Calculations on MoMnCrO6 in P312, no. 149 with MACE-MPA-0 (machine-learned potential) (remark: not the ground state) yield a volume of the conventional unit cell of 95.53 Å³ and a number of formula units Z of 1. Calculations on Ce3Ga2B12 in Cmmm with r2SCAN meta-GGA yield a volume of the conventional unit cell (Z = 2) of 411.1 Å³ and a volume per atom of 12.09 Å³. With DFT (PBEsol), we obtain for Al2SnSe in I-42d, no. 122 a volume of the conventional unit cell of 426.8 Å³ and a number of formula units Z of 4. Calculations on BiInGe2Te6 in R3, no. 146 with r2SCAN+rVV10 yield a volume of the conventional unit cell (hexagonal axes, Z = 3) of 982.5 Å³. Calculations on ordered In0.75Al0.25Sb0.5As0.5 in Pmm2, no. 25 with r2SCANh yield a volume of the conventional unit cell (8 atoms) of 239.4 Å³. Calculations on Ni8AuCuSn2 in P3m1, no. 156 with HSE06 hybrid DFT yield a volume of the conventional unit cell (Z = 1) of 151.2 Å³. With r2SCAN+U+rVV10, we obtain for Mo3SeBr7 in P3m1, no. 156 a volume of the conventional unit cell (Z = 1) of 307.2 Å³ and a volume per atom of 27.93 Å³. Calculations on Mn2CoB2 in Cmmm with r2SCAN meta-GGA yield a volume of the conventional unit cell of 91.80 Å³ and a number of formula units Z of 2. With DFT (PBE), we obtain for ordered CdTe0.5Se0.5 in C2/m, no. 12 a volume of the conventional unit cell (16 atoms) of 422.5 Å³ and a volume per atom of 26.41 Å³. Calculations on NbNi7 in Fm-3m, no. 225 with MS-PBEl (remark: doubtful) yield a volume of the conventional unit cell (Z = 4) of 361.4 Å³. With r2SCAN+rVV10, we obtain for C13H13Cl2CuN3OS in P-1, no. 2 a volume of the conventional unit cell (68 atoms) of 705.2 Å³. Calculations on BiScTe3 in R3m, no. 160 with r2SCAN+D4 yield a volume of the conventional unit cell (hexagonal axes, 15 atoms) of 488.1 Å³ and a volume per atom of 32.54 Å³.